## NiVBaP₂ [I-4m2]
TM results
magnetic moment: 1.00 μB/formula unit